Calculated properties

According to r²SCAN, the Cu-Au-Ga compound CuAu5Ga4 in C2/m, No. 12 has a compression modulus of 101 GPa.
According to r²SCAN, the Cr-Ni-Rh compound Cr3NiRh12 in P4/mmm, No. 123 has a compression modulus of 241 GPa.